DFT results

| compound | symmetry | theory | remark | net moment [μB/formula unit] |
|---|---|---|---|---|
| FePt₄Ni₄ | I4/mmm, No. 139 | r²SCAN | - | 8.06 |
| SrCoAsO₆ | P312, No. 149 | r²SCAN+U | - | 0.00 |
| Pb2MnSb6O18 | R3m | PBE+U | another spin order may be lower | 5.00 |
| Zr₃VN₄ | Cmmm, No. 65 | GGA-PBE | another spin order may be lower | 1.16 |
| dimagnesium carbide (Mg₂C) | Fm-3m, No. 225 | r²SCAN+rVV10 | - | 0.00 |
| NaCr5C9Se8 | C2/m | GGA-PBEsol | - | 0.00 |
| IrSn₄ | P3₁21, No. 152 | r²SCAN | - | 0.00 |
| Fe₇Co | I4/mmm, No. 139 | r²SCAN | - | 20.22 |
| Rb4GeO3(O2) | P-1 | HSE | - | 0.00 |
| FeNi₄Pt₃ | Immm, No. 71 | r²SCAN | - | 7.69 |
| AgCoCl4 | P-1 | r²SCAN+rVV10 | - | 0.00 |
| Sc₃Cu₂Ga | P-3m1, No. 164 | r²SCAN | - | 0.00 |
| iridium pentafluoride (IrF₅) | C222₁, No. 20 | r²SCAN | - | 0.00 |
| 3R-AgNiO2 | R-3m | r²SCAN | the magnetic order is undecided | 1.0 |
| Gd₄Au₂O₉ | Pbcn, No. 60 | r²SCAN | - | 0.00 |
| EuRu₂Si₂ | I4/mmm, No. 139 | r²SCAN | - | 7.00 |
| LaCoGe | P4/nmm, No. 129 | r²SCAN | - | 0.00 |
| AgBaO₂ | P4/mmm, No. 123 | r²SCAN+rVV10 | - | 0.00 |
| TlFeSe₂ | C2/m, No. 12 | r²SCAN | - | 0.00 |
| CoNi2Cu2 | R3m | vdW-DF | another spin order may be lower | 2.19 |
| beta-tellurium monoiodide | - | r²SCAN+D4 | - | 0.00 |
| Rb₂FeF₆ | I4/mmm, No. 139 | GGA-PBE | - | 2.00 |
| CaCu₆Ge₂ | P4/mmm, No. 123 | r²SCAN | - | 0.00 |
| Li₂CuAs | F-43m, No. 216 | r²SCAN | - | 0.00 |